KH3Se2O6 (Pbcn)
functional: PBE0
ΔHf: -1.05 eV per atom
experimental value: formation enthalpy = -1329.1 kJ/mol (polycrystal, 298.15 K, solution calorimetry)